First-principles data

r²SCAN+rVV10 run on a-Zr16.67Ti16.67O66.67 (remark: a learned potential made the glass) finished: harmonic heat capacity (100 K) = 0.198 J/(g K), harmonic heat capacity (150 K) = 0.321 J/(g K), harmonic heat capacity (200 K) = 0.419 J/(g K), harmonic heat capacity (250 K) = 0.492 J/(g K), harmonic heat capacity (300 K) = 0.546 J/(g K), harmonic heat capacity (400 K) = 0.614 J/(g K)
r²SCAN run on trigonal Pb3SSeTe (space group P3m1) finished: calculated smallest direct gap = 0.841 eV
HSE run on monoclinic In4Se3S2 (space group C2/m) finished: calculated band gap = 0.00 eV
r²SCAN run on MgPd6In5 (space group Cmmm) finished: resistivity times mean free path along worst axis = 10.7 ×10⁻¹⁶ Ω m²
r²SCAN run on trigonal CaZn2F6 (space group P-31m) finished: field gradient Vzz (Ca) = -0.43 ×10²¹ V/m², field gradient's asymmetry (Ca) = 0.00, quadrupole coupling size (Ca) = 0.426 MHz, highest NQR line (Ca) = 0.091 MHz, field gradient Vzz (Zn) = 1.09 ×10²¹ V/m², field gradient's asymmetry (Zn) = 0.00
r²SCAN run on hexagonal ScIrIn (space group P-62m) finished: mean Bader basin volume (Sc) = 10.9 Å³, mean Bader basin volume (Ir) = 25.7 Å³, mean Bader basin volume (In) = 19.2 Å³
r²SCAN run on Sc6SbP2S3 (space group C2/m) finished: volume = 19.4 Å³ per atom
GGA-PBEsol run on orthorhombic TiGaSi (space group Cmcm), -2.4% biaxial strain in the (001) plane finished: lowest optical phonon at the zone centre (negative if imaginary) = 118.2 cm⁻¹
r²SCAN+rVV10 shifted to the HSE06 gap run on orthorhombic In4SnTe7 (space group Pmn2_1) finished: refractive index at long wavelengths = 2.95, electronic permittivity = 8.71, refractive index at 589 nm = 3.70, birefringence at long wavelengths = 0.023, birefringence at 589 nm = 0.196, onset of direct absorption at 1 per μm = 1.77 eV
r²SCAN+rVV10 run on tetragonal Cs2PtI4Br2 (space group I4/mmm) finished: mean electron mass = 0.42 electron masses
r²SCAN run on tetragonal Zr3TiRh2 (space group P4/mmm) finished: states at the Fermi level per eV per atom of its element (Zr 4d) = 0.74, states at the Fermi level per eV per atom of its element (Ti 3d) = 0.72, states at the Fermi level per eV per atom of its element (Rh 4d) = 0.39
r²SCAN run on tetragonal NaCu2HgF8 (space group I422) finished: volume = 12.4 Å³ per atom